Calculated properties

Ti$_2$Cu$_3$ intermetallic in Cmcm, shear strain of +3% between the [001] and [100] directions / PBEsol+DMFT / electronic heat capacity coefficient γ: 29.830 mJ/(mol K²)
amorphous Hf–Y–Al–La–O (17.5 at.% Hf, 7.3 at.% Y, 6.2 at.% Al, 5.5 at.% La and 63.5 at.% O) / r2SCAN+rVV10 (remark: a learned potential made the glass) / vibrational entropy at 300 K: 2.45 k_B per atom / zero-point energy: 66.9 meV/atom
ruthenium germanide RuGe in Pm$\bar{3}$m / LDA / heat capacity at constant pressure at 300 K: 47.52 J/(mol K) / entropy at 298.15 K: 60.00 J/(mol K)
C15 NaPt$_2$ / r2SCAN / energy above hull: 0.0 meV/atom / cohesive energy: 4.58 eV/atom / states at Fermi level: 0.35 per eV per atom / unenhanced Sommerfeld coefficient: 2.46 mJ/(mol K²) / density: 12.98 g/cm³ / formation energy with spin-orbit coupling: -0.402 eV/atom
NbAgCo3Ni in R3m, -0.75% biaxial strain in the (0001) plane / PBEsol+DMFT / electronic heat capacity coefficient γ: 49.134 mJ/(mol K²)
vanadium(II) selenide (VSe) in Pnma / PBEsol+DMFT / electronic heat capacity coefficient γ: 3.720 mJ/(mol K²)
NiRuAl$_2$ intermetallic in P4/mmm / r2SCAN / energy above hull: 0.0 meV/atom / cohesive energy: 5.31 eV/atom / states at Fermi level: 0.19 per eV per atom / unenhanced Sommerfeld coefficient: 1.76 mJ/(mol K²) / density: 7.10 g/cm³
cesium gold hydride Cs$_6$Au$_4$H in P4/mnc / r2SCAN / energy above hull: 8 meV/atom / cohesive energy: 2.14 eV/atom / states at Fermi level: 0.52 per eV per atom / unenhanced Sommerfeld coefficient: 13.4 mJ/(mol K²) / density: 5.85 g/cm³ / formation energy with spin-orbit coupling: -0.282 eV/atom
vanadium digermanide (VGe2) in P6$_2$22 / r2SCAN / heat capacity at constant pressure at 300 K: 71.7 J/(mol K) / specific heat at 300 K: 0.366 J/(g K) / electrons part of heat capacity: 1.2 J/(mol K)
calcium lanthanum titanium oxide CaLaTi$_2$O$_6$ in R32 / PBEsol+DMFT / electronic heat capacity coefficient γ: 12.39 mJ/(mol K²)
Y2Mn3Al in R-3m / r2SCAN / energy above hull: 5 meV/atom / cohesive energy: 3.82 eV/atom / states at Fermi level: 0.77 per eV per atom / unenhanced Sommerfeld coefficient: 10.92 mJ/(mol K²) / density: 5.03 g/cm³
MgAg$_6$Ga$_2$ intermetallic in C2/m / r2SCAN / energy above hull: 23 meV/atom / cohesive energy: 2.77 eV/atom / states at Fermi level: 0.27 per eV per atom / unenhanced Sommerfeld coefficient: 5.67 mJ/(mol K²) / density: 8.77 g/cm³
ScFePd6 in Fm-3m / r2SCAN / energy above hull: 24 meV/atom / cohesive energy: 4.65 eV/atom / states at Fermi level: 0.49 per eV per atom / unenhanced Sommerfeld coefficient: 9.28 mJ/(mol K²) / density: 10.2 g/cm³
Co$_2$Cu$_5$Al intermetallic in R$\bar{3}$m / PBEsol+DMFT / electronic heat capacity coefficient γ: 71.136 mJ/(mol K²)
amorphous La–Mg–Si–O (26.8 at.% La, 12.1 at.% Mg, 2.9 at.% Si and 58.2 at.% O) / r2SCAN+rVV10 (remark: a learned potential made the glass) / vibrational entropy at 300 K: 2.83 k_B per atom / zero-point energy: 58.2 meV/atom
Cr$_2$TeO$_6$ in P4$_2$/mnm / r2SCAN+U, quasi-harmonic to first order, at constant pressure, with the electrons' part, if any / heat capacity at constant pressure at 300 K by r2SCAN+U: 157.5 J/(mol K)
YCrTeO$_6$ in P312 / a learned potential, harmonic, at constant volume, without any electrons' part, on a structure that the potential relaxed and DFT didn't / harmonic heat capacity at 298 K by a learned potential: 159.3 J/(mol K)
ZrMnSb2 in C2/m / r2SCAN / energy above hull: 80 meV/atom / cohesive energy: 3.95 eV/atom / states at Fermi level: 0.38 per eV per atom / unenhanced Sommerfeld coefficient: 3.60 mJ/(mol K²) / density: 6.82 g/cm³ / formation energy with spin-orbit coupling: -0.445 eV/atom
Sc$_2$RhIn intermetallic in P4/mmm / r2SCAN / energy above hull: 30 meV/atom / cohesive energy: 4.76 eV/atom / states at Fermi level: 0.62 per eV per atom / unenhanced Sommerfeld coefficient: 5.84 mJ/(mol K²) / density: 6.52 g/cm³
Sc$_4$RuCo$_3$ intermetallic in P4/mmm / PBEsol+DMFT / electronic heat capacity coefficient γ: 10.816 mJ/(mol K²)
strontium telluride Sr$_4$Te$_3$ in R$\bar{3}$m / r2SCAN+rVV10 / energy above hull: 56 meV/atom / cohesive energy: 3.88 eV/atom / states at Fermi level: 0.19 per eV per atom / unenhanced Sommerfeld coefficient: 3.08 mJ/(mol K²) / density: 4.27 g/cm³ / formation energy with spin-orbit coupling: -1.686 eV/atom
protactinium iron silicide PaFeSi$_2$ in Pnma / r2SCAN / energy above hull: 0.0 meV/atom / cohesive energy: 5.64 eV/atom / states at Fermi level: 0.69 per eV per atom / unenhanced Sommerfeld coefficient: 6.48 mJ/(mol K²) / density: 8.85 g/cm³ / formation energy with spin-orbit coupling: -0.566 eV/atom
cobalt aluminum germanide Co$_4$Al$_3$Ge in Pmmm / PBEsol+DMFT / electronic heat capacity coefficient γ: 31.000 mJ/(mol K²)
lanthanum yttrium oxide La$_3$YO$_6$ in Ia$\bar{3}$ / r2SCAN / isochoric heat capacity (50 K): 37 J/(mol K) / isochoric heat capacity (100 K): 102 J/(mol K) / isochoric heat capacity (200 K): 182 J/(mol K) / isochoric heat capacity (298 K): 213 J/(mol K) / isochoric heat capacity (600 K): 239 J/(mol K) / isochoric heat capacity (1000 K): 246 J/(mol K)
InMoSbO6 in P42nm / r2SCAN / isochoric heat capacity (50 K): 19.8 J/(mol K) / isochoric heat capacity (100 K): 63.9 J/(mol K) / isochoric heat capacity (200 K): 131.4 J/(mol K) / isochoric heat capacity (298 K): 169.2 J/(mol K) / isochoric heat capacity (600 K): 207.0 J/(mol K) / isochoric heat capacity (1000 K): 217.8 J/(mol K)
amorphous In–Sn–Ge–O (19 at.% In, 13.1 at.% Sn, 4.4 at.% Ge and 63.5 at.% O) / r2SCAN+rVV10 (remark: a learned potential made the glass) / vibrational entropy at 300 K: 2.49 k_B per atom / zero-point energy: 66.3 meV/atom
praseodymium zirconium sulfide Pr$_2$ZrS$_5$ in Pnma / r2SCAN / isochoric heat capacity (50 K): 44.0 J/(mol K) / isochoric heat capacity (100 K): 108.8 J/(mol K) / isochoric heat capacity (200 K): 165.6 J/(mol K) / isochoric heat capacity (298 K): 183.2 J/(mol K) / isochoric heat capacity (600 K): 195.2 J/(mol K) / isochoric heat capacity (1000 K): 197.6 J/(mol K)
ruthenium vanadium oxide Ru$_2$VO$_7$ in P2/c / PET-OMat, harmonic, at constant volume, on a structure that the potential relaxed and DFT didn't / harmonic heat capacity at 298 K by a learned potential: 185 J/(mol K)
calcium zirconium arsenide CaZr$_4$As$_5$ in R$\bar{3}$m / r2SCAN, quasi-harmonic to first order, at constant pressure, with the electrons' part, if any / heat capacity at constant pressure at 300 K by r2SCAN: 242 J/(mol K)
SbNO in I212121 / r2SCAN / lowest optical phonon at the zone centre (negative if imaginary): 143.8 cm⁻¹ / heat capacity at constant pressure at 300 K: 55.53 J/(mol K) / entropy at 298.15 K: 69.36 J/(mol K)
titanium tantalum oxide Ti$_5$TaO$_{12}$ in C2/m / r2SCAN / energy above hull: 6 meV/atom / cohesive energy: 6.91 eV/atom / states at Fermi level: 0.36 per eV per atom / unenhanced Sommerfeld coefficient: 15.1 mJ/(mol K²) / density: 5.29 g/cm³ / formation energy with spin-orbit coupling: -3.268 eV/atom
Sc8ZrN6 in R-3 / r2SCAN / energy above hull: 30 meV/atom / cohesive energy: 6.18 eV/atom / states at Fermi level: 0.33 per eV per atom / unenhanced Sommerfeld coefficient: 11.6 mJ/(mol K²) / density: 4.16 g/cm³